According to r²SCAN+rVV10, ReLiN<sub>2</sub> (space group R-3m) has a magnetic moment of 0.00 μB per formula unit.
At the HSE12s level, CoMo<sub>3</sub> (space group Pm-3n) shows a magnetic moment of 3.01 μB per formula unit.
At the r²SCAN+rVV10 level, Al<sub>4</sub>GaP<sub>5</sub> (space group Cmc2<sub>1</sub>) shows a magnetic moment of 0.00 μB per formula unit.
According to r²SCAN, Ni<sub>9</sub>Fe<sub>2</sub>V (space group Immm) (remark: doubtful; another spin order may be lower) has a magnetic moment of 9.74 μB per formula unit.
According to r²SCAN, Ba2O6RhSr (space group C2/m, #12) has a magnetic moment of 0.00 μB per formula unit.
At the HSE level, layered perovskite TiLaKO<sub>4</sub> shows a magnetic moment of 0.00 μB per formula unit.
According to r²SCAN+rVV10, Au<sub>3</sub>PbRbSi<sub>2</sub>Te<sub>6</sub> (space group P312) has a magnetic moment of 0.00 μB per formula unit.
According to r²SCAN, Ga8RhU2 (space group P4/mmm, #123) has a magnetic moment of 0.00 μB per formula unit.
At the r²SCAN level, Fe<sub>3</sub>VN (space group P4/mmm) shows a magnetic moment of 7.26 μB per formula unit.
At the GGA-PBEsol level, Bi<sub>2</sub>DyO<sub>4</sub>Cl (space group P4/mmm) (remark: other calculations of this phase find no net moment) shows a magnetic moment of 5.02 μB per formula unit.
At the r²SCAN level, Al<sub>3</sub>Ti<sub>5</sub>Lu (space group P-6m2) (remark: the magnetic order is undecided) shows a magnetic moment of 2.69 μB per formula unit.
According to r²SCANh, chalcopyrite LiInSe2 (space group I-42d) has a magnetic moment of 0.00 μB per formula unit.
At the r²SCAN+rVV10 level, Pd<sub>3</sub>Co (space group Pm-3m) shows a magnetic moment of 3.18 μB per formula unit.
According to r²SCAN, YScO<sub>4</sub> (space group Cm) has a magnetic moment of 0.00 μB per formula unit.
According to TPSS, vanadium dioxide (VO<sub>2</sub>) (space group Fm-3m) (remark: another spin order may be lower) has a magnetic moment of 1.00 μB per formula unit.
According to r²SCAN, Pd<sub>2</sub>CoTe<sub>2</sub> (space group Ibam) (remark: the magnetic order is undecided) has a magnetic moment of 0.00 μB per formula unit.
According to r²SCAN, Ga<sub>5</sub>Pr<sub>3</sub>O<sub>12</sub> (space group Pmc2<sub>1</sub>) (remark: 4f moments left out) has a magnetic moment of 0.00 μB per formula unit.
At the r²SCAN level, MoCrBaTe<sub>4</sub> (space group P-1) (remark: the magnetic order is undecided) shows a magnetic moment of 3.55 μB per formula unit.
At the r²SCAN level, ZnHf<sub>24</sub>Ge<sub>15</sub> (space group Imm2) shows a magnetic moment of 0.00 μB per formula unit.
According to r²SCAN, MnTi2O5 (space group Cmcm) has a magnetic moment of 0.00 μB per formula unit.
At the r²SCAN level, Au3IrOF4 (space group C2) shows a magnetic moment of 0.00 μB per formula unit.
According to r²SCAN, ZnAgF<sub>6</sub> (space group P-31c) has a magnetic moment of 0.00 μB per formula unit.
According to r²SCAN, SnLi<sub>2</sub>GeS<sub>4</sub> (space group I-42m) has a magnetic moment of 0.00 μB per formula unit.
At the r²SCAN level, PtCa (space group Cmcm) shows a magnetic moment of 0.00 μB per formula unit.